Task: estimate the r2SCAN result for Cu3RhF8 (No. 21) (remark: has imaginary modes; may be too low, without LO-TO splitting).
Answer: max. phonon frequency 551 cm^-1

Q: What does r2SCAN give for Ti2TlC (No. 194)?
A: The second-largest principal plasma energy ħω_p as a fraction of the largest is 1, the solar-weighted absorptance of a planar surface is 46 %, the daylight transmittance at a film thickness of 200 nm is 0.00 %, the plasmonic figure of merit −ε′/ε″ at 555 nm is 0.00, the spectral reflectance at 555 nm is 53 % and the reflectance difference between polarizations at 555 nm is 2 points.

Q: What does r²SCAN + spin-orbit coupling give for CsLi6NbO6 (R-3m)?
A: The spin-splitting energy ΔE (VB) is 0.00 meV, the VB spin-splitting coefficient α is 0.00 eV Å, the conduction-band spin splitting Δc is 0.00 meV and the spin-splitting strength α in the conduction band is 0.00 eV Å.

Q: What does r²SCAN+U give for a random mixed crystal of LuVxCo1−xO3 (x = 0.5) (No. 62)?
A: The mixing energy per atom (ΔE_mix) is -40.6 meV per atom, the alloy interaction parameter is -0.811 eV per shared site, the net spin magnetic moment per atom is 0.15 μB/atom, the crystal density is 8.67 g/cm3 and the unit-cell volume increase over the Vegard value is 2.0 %.

Q: What does HSE06 give for a (110) slab of MgB7 (No. 74) (terminated by a half-occupied layer of B, with Mg beneath, from the bulk band edges)?
A: The surface ionization energy is 4.80 eV.

Q: What does PBEsol give for La2Ni2SiAs (P-6m2)?
A: The lowest optical phonon frequency at Γ (imaginary shown as negative) is 82.53 cm^-1, the ab-plane electron-phonon resistivity at room temperature is 30.12 μΩ cm, the phonon-limited electrical resistivity ρc at room temperature is 464.3 μΩ cm, the λ is 0.311 and the electron MFP at room temperature is 6.020 nm.

Q: What does LDA (VWN) give for MnFeAl2 (P4/mmm) (-1% biaxial strain in the (100) plane)?
A: The electronic density of states near the Fermi level (within about 0.2 eV) is 0.860 states/eV per atom, the ⟨vF⟩ is 2.635 10⁵ m/s, the near-EF spin polarization is -49.35 % and the maximum spin magnetic moment on a single atom is 2.078 Bohr magnetons.

Task: estimate the r2SCAN result for karrooite (MgTi2O5) (Cmcm).
Answer: bulk modulus 178 GPa
Experiment gives MgTi2O5 (Cmcm) a bulk modulus of 158 GPa (karrooite, pseudobrookite type, disordered cations, isothermal, K' fixed at 4, high-pressure X-ray diffraction).

Q: What does r²SCAN+rVV10 give for Ba11P10 (No. 71)?
A: The Ba 5p orbital occupancy per atom is 6.0, the occupied Ba 5p band center relative to the valence band maximum is -13.26 eV, the P 3p orbital occupancy per atom is 4.6 and the occupied P 3p band center relative to the valence band maximum is -1.65 eV.

Q: What does r²SCAN+rVV10 give for Rb4KNaBi2 (No. 187)?
A: The formation energy is -0.49 eV per atom.

Task: estimate the r²SCAN+rVV10 result for Ba2SiS4 (P21/m).
Answer: hole polaron level above the VBM 1.08 eV and self-trapped hole (STH) binding energy 0.406 eV

Q: What does PBEsol+DMFT give for Co5Ge3 (Cmmm)?
A: The max. long-lived d moment (PM state) is 0.385 Bohr magnetons, the largest instantaneous d-shell magnetic moment is 1.431 Bohr magnetons and the QP mass enhancement is 1.602.

Q: What does r²SCAN + spin-orbit coupling give for Bi2Se3 (No. 11) (remark: The undoped crystal's own electrons and holes change the coefficient by 10 μV/K or more up to 10¹⁹ per cm³ at 600 K and up to 10²⁰ at 900 K, and the second set's often at heavier doping and lower temperature too. Those values, of which some even have their sign reversed, hang on the gap, and on giving electrons and holes the same relaxation time. r2SCAN usually makes a gap too narrow. HSE06 gives these bands a gap of 0.62 eV)?
A: The smallest principal value of intrinsic σ/τ at room temperature is 0.00016 ×10¹⁸ per Ω m s, the smallest principal value of intrinsic σ/τ at 600 K is 0.037 ×10¹⁸ per Ω m s and the smallest principal value of intrinsic σ/τ at 900 K is 0.29 ×10¹⁸ per Ω m s.

Task: estimate the r²SCAN+rVV10 result for Cs3ScNp2Se6 (No. 12).
Answer: formation energy -1.81 eV per atom

Q: What does r2SCAN give for Ca2MgIn2 (P4/mbm)?
A: The unsigned quadrupole coupling constant (QCC) of Mg is 8.48 MHz, the highest Mg NQR frequency is 2.55 MHz, the In-site Vzz is -8.74 ×10²¹ V/m², the EFG asymmetry (In) is 0.46, the unsigned quadrupole coupling constant (QCC) of In is 163 MHz and the highest In NQR frequency is 26.7 MHz.

Q: What does r2SCAN give for Pd7Ge2Bi (No. 139)?
A: The reflectance at a wavelength of 450 nm is 52 %, the reflectance at a wavelength of 550 nm is 59 %, the reflectance at a wavelength of 633 nm is 60 % and the reflectance at a wavelength of 650 nm is 60 %.

Q: What does r²SCAN + spin-orbit coupling give for Mn8Co (No. 139)?
A: The orbital magnetic moment of cobalt with spins along c is 0.049 Bohr magnetons and the cobalt orbital moment m_orb for S ∥ a is 0.049 Bohr magnetons.

Task: estimate the r²SCAN + spin-orbit coupling result for HfTa2Co9 (No. 166).
Answer: spin part of the magnetisation 1.01 T

Task: estimate the r2SCAN result for BaAc2H8 (Immm).
Answer: average Bader volume of Ba 25.6 Å^3, average Bader volume of Ac 24.0 Å^3 and average Bader volume of H 10.5 Å^3

Q: What does r2SCAN give for Mn4NiAl5 (P4/mmm)?
A: The calculated band gap is 0.00 eV.

Q: What does r²SCAN + spin-orbit coupling give for CB electrons in ZnSeO3·H2O (No. 14)?
A: The Seebeck coefficient at 600 K and a carrier concentration of 1e+18 cm⁻³ is -797 μV K⁻¹, the Seebeck coefficient at 600 K and a carrier concentration of 1e+19 cm⁻³ is -599 μV K⁻¹, the Seebeck coefficient at 600 K and a carrier concentration of 1e+20 cm⁻³ is -401 μV K⁻¹ and the Seebeck coefficient at 600 K and a carrier concentration of 1e+21 cm⁻³ is -204 μV K⁻¹.

Q: What does r²SCAN+rVV10 give for KLiSnBr6 (P-31c)?
A: The unsigned quadrupole coupling constant (QCC) of Br is 282 MHz and the highest Br NQR frequency is 142 MHz.

Task: estimate the HISS result for MgScPdNi (No. 216).
Answer: calculated band gap 0.00 eV

Task: estimate the SevenNet-0 (machine-learned potential) result for Zr3Ru3GeSi2 (P-62m).
Answer: volume 16.5 A^3/atom